Calculated properties

r2SCAN+rVV10 with HSE06 band edges predicts that H in an interstitial position in Cd₂ZnSe₂S in Cmc2₁ (under the most favorable growth conditions for the defect) has a formation energy with Fermi level in mid gap of 1.60 eV.

r2SCAN+rVV10 with HSE06 band edges predicts that H in an interstitial position in RbNaS in P4/nmm (under the most favorable growth conditions for the defect) has a formation energy with Fermi level in mid gap of 1.53 eV.

r2SCAN with HSE06 band edges gives Ni in an interstitial position in lead zirconate titanate 50/50 (Pb₂ZrTiO₆) in R3m (under the most favorable growth conditions for the defect) (remark: further charges may be stable) a formation energy with Fermi level in mid gap of 0.99 eV.

r2SCAN with HSE06 band edges predicts that Be at the B position in SrB₂S₄ in P2₁/c (4e site at (0.47, 0.58, 0.57), most favorable growth conditions for the defect) (remark: further charges may be stable) has a formation energy with Fermi level in mid gap of -0.19 eV.

r2SCAN+rVV10 with HSE06 band edges predicts that antisite Sn on the Cu sublattice in stannite Cu₂HgSnTe₄ (under the most favorable growth conditions for the defect) (remark: further charges may be stable) has a formation energy with Fermi level in mid gap of 1.34 eV.

r2SCAN+rVV10 with HSE06 band edges gives Ni at the Bi position in Rb₃Ac₂BiS₆ in C2/m (under the most favorable growth conditions for the defect) a formation energy with Fermi level in mid gap of 1.73 eV.

r2SCAN+rVV10 with HSE06 band edges gives a Cs monovacancy in Cs₂RbGe₂Br₇ in C2/m (Δμ from equilibrium with the host's decomposition products) a formation energy with Fermi level in mid gap of -0.08 eV.

r2SCAN with HSE06 band edges gives a N interstitial in wurtzite aluminium nitride in P6₃mc (under the most favorable growth conditions for the defect) a formation energy with Fermi level in mid gap of 5.91 eV.

r2SCAN+rVV10 with HSE06 band edges predicts that a C monovacancy in C₆H₆NNaO₃S in P2₁/c (4e site (0.42, 0.5, 0.81), in equilibrium with the decomposition products of the host) (remark: further charges may be stable) has a formation energy with Fermi level in mid gap of 0.75 eV.

r2SCAN+rVV10 with HSE06 band edges predicts that H in an interstitial position in niobium trisulphide-I in P1̄ (under the most favorable growth conditions for the defect) (remark: further charges may be stable) has a formation energy with Fermi level in mid gap of 1.47 eV.

r2SCAN with HSE06 band edges gives Li on Ca's site in CaSn(BO3)2 in R-3 (in the growth that favours it most) (remark: further charges may be stable) a formation energy with Fermi level in mid gap of 0.68 eV.

r2SCAN with HSE06 band edges gives Mg at the La position in 3R-LaCuO₂ (under the most favorable growth conditions for the defect) (remark: further charges may be stable) a formation energy with Fermi level in mid gap of 1.45 eV.

r2SCAN with HSE06 band edges predicts that C at the Al position in MgTiIrAl in F4̄3m (under the most favorable growth conditions for the defect) (remark: further charges may be stable) has a formation energy with Fermi level in mid gap of 2.78 eV.

r2SCAN+rVV10 with HSE06 band edges gives Al on Mg's site in SrMg2Bi2 in P-3m1 (in the growth that favours it most) a formation energy with Fermi level in mid gap of 0.42 eV.

r2SCAN with HSE06 band edges predicts that Be at the Ti position in anatase titanium(IV) oxide in I4₁/amd (under the most favorable growth conditions for the defect) (remark: further charges may be stable) has a formation energy with Fermi level in mid gap of 3.13 eV.

r2SCAN with HSE06 band edges gives Li at the Hg position in CuHg₂AlS₄ in I4̄ (growth environment most conducive to this defect, lattice site 2c (0, 0.5, 0.25)) a formation energy with Fermi level in mid gap of 0.22 eV.

r2SCAN with HSE06 band edges gives Mg on Na's site in NaPbB5O9 in P21/c (in the growth that favours it most) (remark: further charges may be stable) a formation energy with Fermi level in mid gap of 0.93 eV.

r2SCAN+rVV10 with HSE06 band edges gives S on Se's site in Ge4Se3S in P-1 (site 2i at 0.3 0.81 0.85, in the growth that favours it most) a formation energy with Fermi level in mid gap of 0.00 eV.

r2SCAN+rVV10 with HSE06 band edges gives an O monovacancy in C₃H₁₂NNaO₈P₂ in P1̄ (Wyckoff position 2i (0.4, 0.34, 0.58), chemical potentials set by the decomposition products) (remark: further charges may be stable) a formation energy with Fermi level in mid gap of 1.15 eV.

r2SCAN with HSE06 band edges predicts that Zr at the Sc position in KScO₂ in R3̄m (under the most favorable growth conditions for the defect) (remark: further charges may be stable) has a formation energy with Fermi level in mid gap of -1.20 eV.

r2SCAN with HSE06 band edges gives a S monovacancy in AgNiSbS₃ in P2₁2₁2₁ (Wyckoff site 4a, (x, y, z) = (0.16, 0.12, 0.91), atomic chemical potentials minimizing the defect formation energy) (remark: further charges may be stable) a formation energy with Fermi level in mid gap of 1.17 eV.

r2SCAN+rVV10 with HSE06 band edges gives F at the Se position in wurtzite-stannite Ag₂HgSnSe₄ (Wyckoff position 4b at (0.26, 0.16, 0.37), most favourable chemical potential limit for the defect) a formation energy with Fermi level in mid gap of 0.92 eV.

r2SCAN with HSE06 band edges gives interstitial Au in BaAu2O4 in I41/a (in equilibrium with the phases into which the crystal would decompose) a formation energy with Fermi level in mid gap of 3.74 eV.

r2SCAN+rVV10 with HSE06 band edges predicts that C at the As position in Al₄Sb₃As in P4̄3m (under the most favorable growth conditions for the defect) has a formation energy with Fermi level in mid gap of 1.40 eV.